HSE06+D3 gives CSe2 in Cmce, orthorhombic (under 1.5 GPa pressure) (remark: without LO-TO splitting) a highest optical phonon frequency at Γ of 1333 1/cm.
r²SCAN predicts that BaCd2S3 in Immm (remark: without LO-TO splitting) has a highest optical phonon frequency at Γ of 261 1/cm.
r²SCAN gives SrPtGe3 in I4mm, tetragonal (remark: without LO-TO splitting) a highest optical phonon frequency at Γ of 223 1/cm.
SevenNet-0 (machine-learned potential) predicts that Sc3InO in Pm-3m, cubic (remark: without LO-TO splitting) has a highest optical phonon frequency at Γ of 282 1/cm.